DFT results

V3W13SnSb (I4mm) by r²SCAN => unit cell volume (Z = 2) 591.8 Å³, volume per atom 16.44 Å³
BaCrNiAs2 (I-4m2, tetragonal) by SevenNet-l3i5 (machine-learned potential) => unit cell volume (Z = 2) 211.5 Å³, volume per atom 21.15 Å³
Li3Hg (Fm-3m) by PBE+D3(BJ) => unit cell volume (Z = 4) 257.8 Å³
ScNi2InN (P4/mmm, tetragonal) by BEEF-vdW => unit cell volume 70.50 Å³, number of atoms in the cell 5